First-principles data

When orthorhombic Mn3CoGa2 (Cmmm) is calculated with r2SCAN meta-GGA, the total spin moment is 12.4 μB per formula unit.